DFT results

* Sn<sub>4</sub>HgPt<sub>3</sub>Ba<sub>2</sub> (No. 115): HSE06 (remark: doubtful) DOS near E<sub>F</sub> (about ±0.2 eV) 0.351 states/eV per atom
* YAg(100)/nickel monosilicide (001): r²SCAN+rVV10 interfacial work of separation 4.01 J m-2, d<sub>min</sub> (film–substrate) 2.75 Å, Φ(YAg) − Φ(NiSi) -1.17 eV